Within r2SCAN with HSE06 band edges, Li on Sr's site in SrTiO3 in P4mm (in the growth that favours it most) (remark: By its imaginary polar vibration the perfect crystal would distort at 0 K, and these numbers are for the undistorted form) is found to have a formation energy with Fermi level at valence band top (charge +1) of 1.84 eV and a formation energy with Fermi level at valence band top (charge -1) of 2.66 eV.
Within r2SCAN with HSE06 band edges, Al-site Si in monoclinic CuAlTeSe in Cc (at the allowed chemical potentials that minimize its formation energy) is found to have a formation energy with Fermi level at valence band top (charge +1) of 0.08 eV, a formation energy with Fermi level at valence band top (charge 0) of 1.51 eV, a formation energy with Fermi level at valence band top (charge -1) of 2.98 eV, a formation energy with Fermi level at valence band top (charge -2) of 5.48 eV and a formation energy with Fermi level at valence band top (charge -3) of 7.98 eV.
N on O's site in Ba2TiSnO6 in Fm-3m (in the growth that favours it most) was studied in r2SCAN with HSE06 band edges, where its formation energy with Fermi level at valence band top (charge +1) equals 1.58 eV, its formation energy with Fermi level at valence band top (charge 0) equals 2.95 eV and its formation energy with Fermi level at valence band top (charge -1) equals 4.76 eV.
The O vacancy in perovskite barium stannate (at the allowed chemical potentials that minimize its formation energy) was studied in r2SCAN with HSE06 band edges (remark: further charges may be stable), where its formation energy with Fermi level at valence band top (charge +2) equals -3.66 eV, its formation energy with Fermi level at valence band top (charge +1) equals -1.34 eV and its formation energy with Fermi level at valence band top (charge 0) equals 1.13 eV.
Within r2SCAN+rVV10 with HSE06 band edges, Ga-site Mn in rhombohedral HgGa$_4$As$_4$Se in R3m (3a site, fractional coordinates 0, 0, 0.8, growth limit where the defect forms most readily) is found to have a formation energy with Fermi level at valence band top (charge 0) of 1.36 eV and a formation energy with Fermi level at valence band top (charge -1) of 1.47 eV.
Within r2SCAN with HSE06 band edges, B on Si's site in Ga2SiSe in I-42d (in the growth that favours it most) is found to have a formation energy with Fermi level at valence band top (charge 0) of 1.50 eV and a formation energy with Fermi level at valence band top (charge -1) of 1.53 eV.
Within r2SCAN+rVV10 with HSE06 band edges, interstitial H in fibrous red P in P-1 (in the growth that favours it most) is found to have a formation energy with Fermi level at valence band top (charge +1) of 0.03 eV, a formation energy with Fermi level at valence band top (charge 0) of 1.73 eV and a formation energy with Fermi level at valence band top (charge -1) of 3.16 eV.
Within r2SCAN with HSE06 band edges, Mg-site Sc in hexagonal magnesium imide in P6/m (6j site, fractional coordinates 0.07, 0.43, 0, in equilibrium with the competing phases the host would decompose into) (remark: further charges may be stable) is found to have a formation energy with Fermi level at valence band top (charge +1) of -1.32 eV and a formation energy with Fermi level at valence band top (charge 0) of 2.07 eV.